DFT results

Task: estimate the DFT-r2SCAN result for amorphous W65Si35 (remark: a learned potential made the glass).
Answer: Kubo-Greenwood dc resistivity at T = 300 K 172 μΩ·cm